[PBE+D3(BJ)] W2MoS6 [Cm], atomically thin sheet, 2-layer-thick film: cleavage energy = 0.56 J m⁻²